1. SrPdGe3 (I4mm): DFT-r2SCAN width of the hyperbolic region 0.00 eV, average imaginary part of the interband relative permittivity (800–2500 nm) 30